Computed values

tetragonal Ta4MoCr (P4/mmm) by HSE03 => density of states within about 0.2 eV of the Fermi level 0.922 states/eV per atom
monoclinic SrTeO3 (P2_1/c) by r2SCAN => gap slope with pressure -25.3 meV/GPa, computed gap slope with log volume 1.17 eV, computed least direct gap slope with log volume 1.66 eV, hydrostatic bulk modulus 46.4 GPa